With SevenNet-0 (machine-learned potential), we obtain for Sc4NO3 (space group Pm-3m) (remark: without LO-TO splitting) a highest zone-center phonon of 377 cm⁻¹.
With r2SCAN, we obtain for Ta5As4 on 3C-SiC(001) an interface energy of 2.53 J/m².
Calculations on electrons in YBiO3 (space group C2/m) with HSE06 + SOC yield a highest power factor over relaxation time (300 K) of 8.6 ×10¹⁰ W/(m K² s), a highest power factor over relaxation time (600 K) of 21 ×10¹⁰ W/(m K² s) and a highest power factor over relaxation time (900 K) of 36 ×10¹⁰ W/(m K² s).
With r2SCAN, we obtain for the (201) ordered ZnSiSb0.5P1.5 surface (space group C2) a surface energy of 0.8 J/m².